First-principles data

Calculations on phosphorus incorporated on the oxygen sublattice (PO) (3-fold site) in Bi12SnO20 (space group I23) (site fraction 1/20) with TASK yield a M_tot per cell of 0.996 Bohr magnetons and a largest single-site spin moment (m_max) of 0.391 Bohr magnetons.
With r²SCAN, we obtain for copper incorporated on the germanium sublattice (CuGe) (4-fold site) in monoclinic CaGe2O5 (site fraction 1/8) a M_tot per cell of 3 Bohr magnetons and a largest single-site spin moment (m_max) of 1.010 Bohr magnetons.
With r²SCAN, we obtain for a neutral Be-on-P antisite (site 2 of 4) in BeP2 (space group P21/c) (24-atom cell) a M_tot per cell of 1 Bohr magnetons and a largest single-site spin moment (m_max) of 0.176 Bohr magnetons.
With HSE06, we obtain for neutral antisite vanadium on the magnesium sublattice (site 1 of 3) in Mg6VFeO8 (space group P4/mmm) (supercell size: 32 atoms) a M_tot per cell of 17 Bohr magnetons and a largest single-site spin moment (m_max) of 3.673 Bohr magnetons.